DFT results

Calculations on RbCoTiSe3 [P21/m] with r²SCAN yield an energy above the ground-state hull of 2 meV atom⁻¹, an E_coh per atom of 4.07 eV per atom and a crystallographic density Dx of 4.83 g cm⁻³. With r2SCAN+rVV10, we obtain for AuBS₂ [C2/c, monoclinic] an energy above the ground-state hull of 74 meV atom⁻¹, an E_coh per atom of 4.33 eV per atom, a crystallographic density Dx of 5.45 g cm⁻³ and a formation energy with SOC of -0.253 eV per atom. Calculations on NaIn2PaBr8 [P2/m] with r2SCAN+rVV10 yield an energy above the ground-state hull of 83 meV atom⁻¹, an E_coh per atom of 3.38 eV per atom, a crystallographic density Dx of 4.31 g cm⁻³ and a formation energy with SOC of -1.287 eV per atom. Calculations on Sr10N5BrCl4 [R-3m] with r²SCAN yield an energy above the ground-state hull of 0.0 meV atom⁻¹, an E_coh per atom of 4.07 eV per atom and a crystallographic density Dx of 4.16 g cm⁻³. Calculations on potassium manganese chloride (KMnCl₃) [Pnma, orthorhombic] with r2SCAN+U yield an energy above the ground-state hull of 0.0 meV atom⁻¹ and a crystallographic density Dx of 2.70 g cm⁻³. In experiments on KMnCl3 (tetragonal perovskite), the density is 2.67 g/cm³ (flotation in toluene). Calculations on Np₂NaRbBr₈ [P1̄, triclinic] with r2SCAN+rVV10 yield an energy above the ground-state hull of 98 meV atom⁻¹, an E_coh per atom of 3.82 eV per atom, a crystallographic density Dx of 4.66 g cm⁻³ and a formation energy with SOC of -1.810 eV per atom. With r²SCAN, we obtain for CaZnOSe [P63mc] an energy above the ground-state hull of 24 meV atom⁻¹, an E_coh per atom of 4.24 eV per atom and a crystallographic density Dx of 4.45 g cm⁻³. Calculations on TiGa₂O₅ [C2/c, monoclinic] with r²SCAN yield an energy above the ground-state hull of 64 meV atom⁻¹, an E_coh per atom of 5.56 eV per atom and a crystallographic density Dx of 5.48 g cm⁻³. Calculations on rubidium tetrafluoroborate (RbBF₄) [Pnma, orthorhombic] with r²SCAN yield an energy above the ground-state hull of 0.0 meV atom⁻¹, an E_coh per atom of 5.00 eV per atom and a crystallographic density Dx of 3.15 g cm⁻³. Calculations on PtNiCuO₄ [Imma, orthorhombic] with r2SCAN+U yield an energy above the ground-state hull of 24 meV atom⁻¹, a crystallographic density Dx of 8.24 g cm⁻³ and a formation energy with SOC of -0.885 eV per atom. With r2SCAN+U, we obtain for K6Co2O5 [P42/mnm] an energy above the ground-state hull of 0.0 meV atom⁻¹ and a crystallographic density Dx of 2.81 g cm⁻³. With r2SCAN+rVV10, we obtain for C₇H₇BrN₂S [P1̄, triclinic] an energy above the ground-state hull of 240 meV atom⁻¹, an E_coh per atom of 4.74 eV per atom and a crystallographic density Dx of 1.85 g cm⁻³. With r2SCAN+U, we obtain for A-site-ordered perovskite Cr₄Mn₃LaO₁₂ an energy above the ground-state hull of 0.0 meV atom⁻¹ and a crystallographic density Dx of 5.75 g cm⁻³. Calculations on CoCa₂SbO₆ [P2₁/m, monoclinic] with r2SCAN+U yield an energy above the ground-state hull of 41 meV atom⁻¹, a crystallographic density Dx of 5.11 g cm⁻³ and a formation energy with SOC of -2.292 eV per atom. With r2SCAN+rVV10, we obtain for Sb₂TeCl [R3̄m, rhombohedral] an energy above the ground-state hull of 36 meV atom⁻¹, an E_coh per atom of 2.74 eV per atom, a crystallographic density Dx of 5.23 g cm⁻³ and a formation energy with SOC of -0.378 eV per atom. With r2SCAN+rVV10, we obtain for C15H12F2O2 [P-1] an energy above the ground-state hull of 246 meV atom⁻¹, an E_coh per atom of 5.13 eV per atom and a crystallographic density Dx of 1.47 g cm⁻³. Calculations on C10H12N2NiO6S2 [P-1] with r2SCAN+rVV10 yield an energy above the ground-state hull of 250 meV atom⁻¹, an E_coh per atom of 4.73 eV per atom and a crystallographic density Dx of 2.04 g cm⁻³. Calculations on titanous sulfate (Ti₂(SO₄)₃) [P1̄, triclinic] with r2SCAN+U yield an energy above the ground-state hull of 9 meV atom⁻¹ and a crystallographic density Dx of 2.74 g cm⁻³. In experiments on Ti2(SO4)3 (R-3), the density is 2.8 g/cm³. Calculations on IrAgCs₂Cl₆ [Fm3̄m, cubic] with r2SCAN+rVV10 yield an energy above the ground-state hull of 0.0 meV atom⁻¹, an E_coh per atom of 3.46 eV per atom, a crystallographic density Dx of 4.99 g cm⁻³ and a formation energy with SOC of -1.443 eV per atom. Calculations on CuYLa₂S₅ [Pnma, orthorhombic] with r²SCAN yield an energy above the ground-state hull of 0.0 meV atom⁻¹, an E_coh per atom of 5.55 eV per atom and a crystallographic density Dx of 4.89 g cm⁻³. With r2SCAN+U, we obtain for Bi₂V₃P₆O₂₄ [P1, triclinic] an energy above the ground-state hull of 74 meV atom⁻¹, a crystallographic density Dx of 4.23 g cm⁻³ and a formation energy with SOC of -2.270 eV per atom. With r2SCAN+U, we obtain for AgCuVO4 [Pnma] an energy above the ground-state hull of 8 meV atom⁻¹ and a crystallographic density Dx of 5.68 g cm⁻³. Calculations on NbRb₂Se₃ [P1̄, triclinic] with r2SCAN+rVV10 yield an energy above the ground-state hull of 29 meV atom⁻¹, an E_coh per atom of 4.03 eV per atom and a crystallographic density Dx of 3.98 g cm⁻³. With r²SCAN, we obtain for GdSc₃B₄O₁₂ [R32, rhombohedral] an energy above the ground-state hull of 8 meV atom⁻¹, an E_coh per atom of 7.02 eV per atom and a crystallographic density Dx of 4.03 g cm⁻³. Calculations on BiPr₂Rb₃S₆ [C2/m, monoclinic] with r2SCAN+rVV10 (remark: 4f levels left out) yield an energy above the ground-state hull of 0.0 meV atom⁻¹, a crystallographic density Dx of 4.46 g cm⁻³ and a formation energy with SOC of -1.698 eV per atom. With r2SCAN+U, we obtain for Ba2CoSi2O7 [C2/c] an energy above the ground-state hull of 0.0 meV atom⁻¹ and a crystallographic density Dx of 4.64 g cm⁻³. Calculations on Lu(TeO3)F [P21/m] with r²SCAN yield an energy above the ground-state hull of 18 meV atom⁻¹, an E_coh per atom of 5.29 eV per atom, a crystallographic density Dx of 6.08 g cm⁻³ and a formation energy with SOC of -2.616 eV per atom. With r2SCAN+rVV10, we obtain for Cs3RbAu2Sb2 [Pm] an energy above the ground-state hull of 4 meV atom⁻¹, an E_coh per atom of 2.66 eV per atom, a crystallographic density Dx of 5.85 g cm⁻³ and a formation energy with SOC of -0.602 eV per atom. With r²SCAN, we obtain for RuRb₂Cs₂O₄ [C2/m, monoclinic] an energy above the ground-state hull of 0.0 meV atom⁻¹, an E_coh per atom of 3.64 eV per atom and a crystallographic density Dx of 4.88 g cm⁻³. Calculations on Mn₃Sn₂VP₆O₂₄ [R3, rhombohedral] with r2SCAN+U yield an energy above the ground-state hull of 114 meV atom⁻¹, a crystallographic density Dx of 3.73 g cm⁻³ and a formation energy with SOC of -2.278 eV per atom. Calculations on PtAg₂KF₈ [P1̄, triclinic] with r²SCAN yield an energy above the ground-state hull of 54 meV atom⁻¹, an E_coh per atom of 3.32 eV per atom, a crystallographic density Dx of 5.61 g cm⁻³ and a formation energy with SOC of -1.728 eV per atom. Calculations on Rh₂PbTl₂O₆ [C2/m, monoclinic] with r²SCAN yield an energy above the ground-state hull of 53 meV atom⁻¹, an E_coh per atom of 4.08 eV per atom, a crystallographic density Dx of 8.95 g cm⁻³ and a formation energy with SOC of -0.852 eV per atom.